First-principles data

the Wannier-Mott model (on r2SCAN's masses and permittivity) gives H<sub>3</sub>SI (R3m) a Wannier–Mott exciton Rydberg energy Ry* of 0.235 eV and a Wannier exciton Bohr radius a<sub>X</sub> of 7.2 Å.
the Wannier-Mott model (on r2SCAN's masses and permittivity) gives K<sub>2</sub>TlInS<sub>4</sub> (I-42m) a Wannier–Mott exciton Rydberg energy Ry* of 0.161 eV and a Wannier exciton Bohr radius a<sub>X</sub> of 9.1 Å.